Computed values

## fluorite-type silicon dioxide in Fm-3m, No. 225
PBE results
unit cell volume (Z = 4): 96.34 Å³

## MgGePBi in R3m, No. 160
PBE results
unit cell volume (hexagonal axes): 317.9 Å³
number of formula units Z: 3
volume per atom: 26.50 Å³

## Ca3Ga2V3O12 in Ia-3d
r2SCAN results
unit cell volume: 1888 Å³
number of atoms in the cell: 160
volume per atom: 11.80 Å³

## Fe6CoW in Fmmm, No. 69
EAM (force field) results
remark: doubtful: it relaxed to a cell whose proportions differ from the given one's by over 8%
unit cell volume: 382.2 Å³
number of atoms in the cell: 32

## SnK2TeO6 in R3, No. 146
r2SCAN results
unit cell volume (hexagonal axes, 30 atoms): 465.0 Å³
volume per atom: 15.50 Å³

## GaFeBi2O6 in P1, No. 1
r2SCAN+U results
unit cell volume: 133.5 Å³
number of atoms in the cell: 10

## CdK2I2F2 in I4/mmm, No. 139
vdW-DF3-opt2 results
unit cell volume: 368.6 Å³
number of formula units Z: 2
volume per atom: 26.33 Å³

## Zn2AgMo in P4/mmm, No. 123
WC results
unit cell volume: 58.96 Å³
number of formula units Z: 1

## MoTiSnSe6 in Cm, No. 8
LDA results
unit cell volume (Z = 2): 381.2 Å³

## Nb2TaRe in P2/m
PBEsol results
unit cell volume: 66.35 Å³
number of formula units Z: 1

## Pb2Pt5Hf in I4/mmm, No. 139
PET-OMat-S (machine-learned potential) results
unit cell volume (16 atoms): 298.2 Å³

## DyZr2 in Cmcm
r2SCAN results
unit cell volume (Z = 4): 309.8 Å³